C22H22CoN4O6 [P-1, No. 2] by r2SCAN+rVV10 => field gradient Vzz (Co) -12.4 ×10²¹ V/m², field gradient's asymmetry (Co) 0.93, quadrupole coupling size (Co) 126 MHz, highest NQR line (Co) 24.6 MHz
TlMnZrF7 [Cmcm, No. 63] by r2SCAN+U => field gradient Vzz (Zr) 2.75 ×10²¹ V/m², field gradient's asymmetry (Zr) 0.25, quadrupole coupling size (Zr) 11.7 MHz, highest NQR line (Zr) 3.47 MHz
Ba2NdMoO6 [C2/m, No. 12] by r2SCAN+U => field gradient Vzz (Ba) -2.70 ×10²¹ V/m², field gradient's asymmetry (Ba) 0.75, quadrupole coupling size (Ba) 15.4 MHz, highest NQR line (Ba) 8.41 MHz, field gradient Vzz (Mo) 6.57 ×10²¹ V/m², field gradient's asymmetry (Mo) 0.13
InGa5Al [P4/mmm, No. 123] by r2SCAN => field gradient Vzz (In) -6.57 ×10²¹ V/m², field gradient's asymmetry (In) 0.00, quadrupole coupling size (In) 123 MHz, highest NQR line (In) 20.4 MHz, field gradient Vzz (Al) -0.14 ×10²¹ V/m², field gradient's asymmetry (Al) 0.00
V6SiC4 [Cmcm, No. 63] by r2SCAN => field gradient Vzz (Si) 1.08 ×10²¹ V/m², field gradient's asymmetry (Si) 0.90
Ba3Ta2O8 [R-3m, No. 166] by r2SCAN => field gradient Vzz (Ta) -1.38 ×10²¹ V/m², field gradient's asymmetry (Ta) 0.00, quadrupole coupling size (Ta) 106 MHz, highest NQR line (Ta) 22.7 MHz
Tl3Ca2SbO6 [C2/m] by r2SCAN => field gradient Vzz (Ca) 3.86 ×10²¹ V/m², field gradient's asymmetry (Ca) 0.50, quadrupole coupling size (Ca) 3.81 MHz, highest NQR line (Ca) 0.795 MHz, field gradient Vzz (Sb) 7.12 ×10²¹ V/m², field gradient's asymmetry (Sb) 0.42
BaBiAs [C2/m, No. 12] by r2SCAN+rVV10 => field gradient Vzz (Ba) -5.43 ×10²¹ V/m², field gradient's asymmetry (Ba) 0.52, quadrupole coupling size (Ba) 31.0 MHz, highest NQR line (Ba) 16.2 MHz, field gradient Vzz (Bi) -47.8 ×10²¹ V/m², field gradient's asymmetry (Bi) 0.71
Ni9Ge4B2 [I-42m, No. 121] by r2SCAN => field gradient Vzz (Ge) 11.7 ×10²¹ V/m², field gradient's asymmetry (Ge) 0.01, quadrupole coupling size (Ge) 55.5 MHz, highest NQR line (Ge) 9.25 MHz, field gradient Vzz (B) 0.76 ×10²¹ V/m², field gradient's asymmetry (B) 0.15
TaV2Pt [Ama2, No. 40] by r2SCAN => field gradient Vzz (Ta) 14.7 ×10²¹ V/m², field gradient's asymmetry (Ta) 0.44, quadrupole coupling size (Ta) 1130 MHz, highest NQR line (Ta) 237 MHz
PtBrCl3 [Cc, No. 9] by r2SCAN+rVV10 => field gradient Vzz (Br) 79.6 ×10²¹ V/m², field gradient's asymmetry (Br) 0.07, quadrupole coupling size (Br) 595 MHz, highest NQR line (Br) 297 MHz
Sc2ZrIr [Cmcm] by r2SCAN => field gradient Vzz (Sc) -2.36 ×10²¹ V/m², field gradient's asymmetry (Sc) 0.71, quadrupole coupling size (Sc) 12.5 MHz, highest NQR line (Sc) 2.54 MHz, field gradient Vzz (Zr) -8.55 ×10²¹ V/m², field gradient's asymmetry (Zr) 0.97
Nb2NiPd [P4/mmm, No. 123] by r2SCAN => field gradient Vzz (Nb) -2.15 ×10²¹ V/m², field gradient's asymmetry (Nb) 0.12, quadrupole coupling size (Nb) 16.6 MHz, highest NQR line (Nb) 2.77 MHz, field gradient Vzz (Ni) -1.42 ×10²¹ V/m², field gradient's asymmetry (Ni) 0.00
Rb2Be2Si6O15 [Cmc21, No. 36] by r2SCAN => field gradient Vzz (Be) -0.39 ×10²¹ V/m², field gradient's asymmetry (Be) 0.29, quadrupole coupling size (Be) 0.498 MHz, highest NQR line (Be) 0.253 MHz
YbCo6Ge6 [P6/mmm, No. 191] by r2SCAN => field gradient Vzz (Co) -4.50 ×10²¹ V/m², field gradient's asymmetry (Co) 0.65, quadrupole coupling size (Co) 45.7 MHz, highest NQR line (Co) 9.36 MHz
NbRuGe [P-62m, No. 189] by r2SCAN => field gradient Vzz (Nb) -3.60 ×10²¹ V/m², field gradient's asymmetry (Nb) 0.08, quadrupole coupling size (Nb) 27.9 MHz, highest NQR line (Nb) 4.64 MHz, field gradient Vzz (Ru) -2.04 ×10²¹ V/m², field gradient's asymmetry (Ru) 0.32
Mg3GeN [Pm-3m, No. 221] by r2SCAN => field gradient Vzz (Mg) -4.03 ×10²¹ V/m², field gradient's asymmetry (Mg) 0.00, quadrupole coupling size (Mg) 19.4 MHz, highest NQR line (Mg) 5.82 MHz, field gradient Vzz (Ge) 0.00 ×10²¹ V/m², field gradient Vzz (N) 0.00 ×10²¹ V/m²
Ag2Sb2S5 [P-1] by r2SCAN => field gradient Vzz (Ag) -6.62 ×10²¹ V/m², field gradient's asymmetry (Ag) 0.33, field gradient Vzz (Sb) -18.2 ×10²¹ V/m², field gradient's asymmetry (Sb) 0.20, quadrupole coupling size (Sb) 238 MHz, highest NQR line (Sb) 71.0 MHz
MgVIr2 [P4/mmm, No. 123] by r2SCAN => field gradient Vzz (Mg) -0.25 ×10²¹ V/m², field gradient's asymmetry (Mg) 0.00, quadrupole coupling size (Mg) 1.21 MHz, highest NQR line (Mg) 0.364 MHz, field gradient Vzz (V) 0.05 ×10²¹ V/m², field gradient's asymmetry (V) 0.00
Cs2BiCu3F12 [R-3m] by r2SCAN+U => field gradient Vzz (Cs) -0.59 ×10²¹ V/m², field gradient's asymmetry (Cs) 0.30, quadrupole coupling size (Cs) 0.049 MHz, highest NQR line (Cs) 0.010 MHz, field gradient Vzz (Bi) 8.64 ×10²¹ V/m², field gradient's asymmetry (Bi) 0.04
Er6MnTe2 [P-62m] by r2SCAN+rVV10 => field gradient Vzz (Mn) 2.38 ×10²¹ V/m², field gradient's asymmetry (Mn) 0.00, quadrupole coupling size (Mn) 19.0 MHz, highest NQR line (Mn) 5.69 MHz, field gradient Vzz (Te) -4.54 ×10²¹ V/m², field gradient's asymmetry (Te) 0.00
Gd2SnH2 [I4/mmm, No. 139] by r2SCAN => field gradient Vzz (Gd) 5.99 ×10²¹ V/m², field gradient's asymmetry (Gd) 0.01, quadrupole coupling size (Gd) 184 MHz, highest NQR line (Gd) 92.0 MHz, field gradient Vzz (Sn) 7.24 ×10²¹ V/m², field gradient's asymmetry (Sn) 0.34
MgCd2Te3 [Cc, No. 9] by r2SCAN+rVV10 => field gradient Vzz (Mg) -0.048 ×10²¹ V/m², field gradient's asymmetry (Mg) 0.36, quadrupole coupling size (Mg) 0.232 MHz, highest NQR line (Mg) 0.068 MHz
Sr3Rh2Ga4 [C2/m, No. 12] by r2SCAN => field gradient Vzz (Rh) -2.88 ×10²¹ V/m², field gradient's asymmetry (Rh) 0.56
Li4Ra3As4 [Immm, No. 71] by r2SCAN+rVV10 => field gradient Vzz (Li) 0.096 ×10²¹ V/m², field gradient's asymmetry (Li) 0.10, quadrupole coupling size (Li) 0.093 MHz, highest NQR line (Li) 0.047 MHz
Hf3Mn2Co7 [R-3m, No. 166] by r2SCAN => field gradient Vzz (Mn) -2.84 ×10²¹ V/m², field gradient's asymmetry (Mn) 0.00, quadrupole coupling size (Mn) 22.7 MHz, highest NQR line (Mn) 6.80 MHz
Ti4CrCo10Ge5 [R-3m, No. 166] by r2SCAN => field gradient Vzz (Cr) 0.16 ×10²¹ V/m², field gradient's asymmetry (Cr) 0.00, quadrupole coupling size (Cr) 0.573 MHz, highest NQR line (Cr) 0.287 MHz
Li6AsS5At [P1, No. 1] by r2SCAN => field gradient Vzz (As) -0.52 ×10²¹ V/m², field gradient's asymmetry (As) 0.98, quadrupole coupling size (As) 3.89 MHz, highest NQR line (As) 2.24 MHz, field gradient Vzz (At) 4.13 ×10²¹ V/m², field gradient's asymmetry (At) 0.69
K2Ce(NO3)6 [P21/c, No. 14] by r2SCAN => field gradient Vzz (K) -1.21 ×10²¹ V/m², field gradient's asymmetry (K) 0.81, quadrupole coupling size (K) 1.76 MHz, highest NQR line (K) 0.969 MHz, field gradient Vzz (Ce) -3.32 ×10²¹ V/m², field gradient's asymmetry (Ce) 0.22
SrRhF5 [C2/c, No. 15] by r2SCAN => field gradient Vzz (Sr) -2.94 ×10²¹ V/m², field gradient's asymmetry (Sr) 0.31, quadrupole coupling size (Sr) 21.7 MHz, highest NQR line (Sr) 3.59 MHz, field gradient Vzz (Rh) -11.4 ×10²¹ V/m², field gradient's asymmetry (Rh) 0.93
Ba2ZnSi [P21/m, No. 11] by r2SCAN => field gradient Vzz (Zn) 11.9 ×10²¹ V/m², field gradient's asymmetry (Zn) 0.04, quadrupole coupling size (Zn) 35.2 MHz, highest NQR line (Zn) 10.5 MHz, field gradient Vzz (Si) -1.28 ×10²¹ V/m², field gradient's asymmetry (Si) 0.29
Ba2CoN2 [I4/mmm] by r2SCAN => field gradient Vzz (Ba) 12.1 ×10²¹ V/m², field gradient's asymmetry (Ba) 0.04, quadrupole coupling size (Ba) 69.3 MHz, highest NQR line (Ba) 34.6 MHz, field gradient Vzz (Co) -25.9 ×10²¹ V/m², field gradient's asymmetry (Co) 0.01